DFT results

Task: estimate the r²SCAN result for Ta2NbW2Al4 (C2/m).
Answer: unit cell volume 292.7 Å³, number of atoms in the cell 18 and volume per atom 16.26 Å³

Task: estimate the PET-MAD-S 1.6 (machine-learned potential) result for CsRbH2I4 (I422).
Answer: unit cell volume (16 atoms) 642.3 Å³ and volume per atom 40.15 Å³

Task: estimate the PBEsol result for V3HfSi8 (Amm2, No. 38).
Answer: unit cell volume 324.9 Å³ and number of formula units Z 2

Task: estimate the SCAN result for CaTiO3 (Amm2).
Answer: unit cell volume (Z = 2) 115.6 Å³